{"compound": "MgTiO3", "space_group": "P-1", "method": "rigid-ion Morse (force field)", "unit cell volume (10 atoms) [Å³]": 144.4, "volume per atom [Å³]": 14.44}
{"compound": "tetragonal HgBeS₂", "space_group": "I4̄2d", "method": "HSE06+D3", "unit cell volume (16 atoms) [Å³]": 293.8, "volume per atom [Å³]": 18.36}
{"compound": "orthorhombic ZrTaFe", "space_group": "Imma", "method": "r2SCAN meta-GGA", "unit cell volume (Z = 4) [Å³]": 208.8, "volume per atom [Å³]": 17.40}
{"compound": "orthorhombic Ti₂FeRu₂Rh₃B₂", "space_group": "Pbam", "method": "r2SCAN meta-GGA", "unit cell volume [Å³]": 249.4, "number of formula units Z": 2}
{"compound": "tetragonal CuHg₂InS₄", "space_group": "I4̄2m", "method": "r2SCAN meta-GGA", "unit cell volume [Å³]": 376.2, "number of formula units Z": 2}
{"compound": "cubic CuSO₄", "space_group": "F4̄3m", "method": "MACE-MPA-0 (machine-learned potential)", "unit cell volume [Å³]": 490.1, "number of atoms in the cell": 24}
{"compound": "orthorhombic PtNiCuRu", "space_group": "Pmmm", "method": "vdW-DF-cx", "unit cell volume (4 atoms) [Å³]": 51.07, "volume per atom [Å³]": 12.77}
{"compound": "monoclinic Hf₄Pd₃Au", "space_group": "Pm", "method": "MACE-MPA-0 (machine-learned potential)", "unit cell volume [Å³]": 152.1, "number of atoms in the cell": 8}